Calculations on HfPtIn (space group P-62m) with r²SCAN yield a bulk elastic modulus of 161 GPa.
Calculations on BaBiAs2 (space group C2/m) with r²SCAN+rVV10 yield a bulk elastic modulus of 36 GPa.
Calculations on cubic TlMnCl3 with optB88-vdW yield a bulk elastic modulus of 39 GPa.
Calculations on B3P2As (space group Pmm2) with GGA-PBEsol yield a bulk elastic modulus of 160 GPa.